Simulation summary

## TlMnUS3 (Cmcm)
r²SCAN results
thallium 6s density of states at the Fermi energy per eV per thallium atom: 0.002
thallium 6p density of states at the Fermi energy per eV per thallium atom: 0.015
manganese 3d density of states at the Fermi energy per eV per manganese atom: 0.17
uranium 6d density of states at the Fermi energy per eV per uranium atom: 0.14
uranium 5f density of states at the Fermi energy per eV per uranium atom: 0.85
sulfur 3p density of states at the Fermi energy per eV per sulfur atom: 0.027